Simulation summary

r2SCAN+rVV10 gives amorphous Zn56In24Si20 oxide (remark: a learned potential made the glass) a vibrational contribution to the entropy at 300 K of 2.55 k_B per atom and an energy of zero-point motion of 69.7 meV/atom.